First-principles data

| Crystal | Symmetry | Theory | Remark | Result |
|---|---|---|---|---|
| hexagonal Ti₂AlO | P6₃/mmc | r²SCAN | - | volume of the conventional unit cell 102.4 Å³; number of atoms in the cell 8 |
| tetragonal BVS₄ | I4̄ | PET-OMat-S (machine-learned potential) | - | unit cell volume (Z = 2) 260.4 Å³ |
| PdNiPtSi2 | Pmc21 | HSE | - | unit cell volume 131.5 Å³; number of formula units Z 2 |
| cubic Ti₃Ni₂Al | Fd3̄m | GGA-PBEsol | - | volume of the unit cell 1344 Å³; number of formula units Z 16 |
| tetragonal AgZn₂InTe₄ | I4̄ | HSEsol | - | cell volume 483.7 Å³; number of formula units Z 2 |
| triclinic BaHgGe₂O₆ | P1̄ | r²SCAN | - | conventional cell volume (Z = 6) 917.4 Å³ |
| tetragonal FePdO₄ | I4₁md | r2SCAN+U | - | unit cell volume 246.5 Å³; number of atoms in the cell 24; volume per atom 10.27 Å³ |
| L12 Pt3Sn | Pm-3m | GGA-PBEsol | - | conventional cell volume 64.31 Å³; number of formula units Z 1 |
| tetragonal Mg₂Pt₅As₂ | P4/mmm | r²SCAN | - | unit-cell volume (Z = 1) 150.2 Å³; volume per atom 16.68 Å³ |
| monoclinic Sn₄SCl₆ | Cm | r2SCAN+rVV10 | - | volume of the conventional unit cell 577.7 Å³; number of atoms in the cell 22 |
| rhombohedral TlLaSn₃Se₅ | R3m | r²SCAN | - | volume of the unit cell (hexagonal axes, Z = 3) 898.2 Å³; volume per atom 29.94 Å³ |
| tetragonal BeMg₃S₄ | I4̄2m | GGA-PBEsol | doubtful: it relaxed to a cell whose proportions differ from the given one's by over 8% | cell volume 322.5 Å³; number of atoms in the cell 16 |
| fluorite-type CoSi2 | Fm-3m | r²SCAN | - | unit-cell volume 150.1 Å³; number of atoms in the cell 12 |
| LaZnAlGaSn | P4mm | PET-OMAD-S (machine-learned potential) | - | cell volume V (Z = 4) 429.7 Å³ |
| cubic Ni₅Co₃O₈ | Im3̄m | r2SCAN+U | - | unit-cell volume 598.4 Å³; number of atoms in the cell 64 |
| orthorhombic nickel arsenide sulfide (NiAsS) | Pmn2₁ | r²SCAN | - | conventional cell volume 94.02 Å³; number of atoms in the cell 6 |